First-principles data

According to G₀W₀@r²SCAN, orthorhombic CoScCrO4 (cobalt scandium chromium oxide) (Imma) (start: r²SCAN) has a r2SCAN+G0W0 band gap of 2.71 eV, a minimum direct quasiparticle gap within a single spin channel (G_0W_0, r²SCAN starting point) of 2.71 eV, an exchange splitting of the conduction band minimum from G0W0 on top of r2SCAN of 0.60 eV and a quasiparticle spin splitting of the VB edge in r²SCAN-based G_0W_0 of 1.22 eV.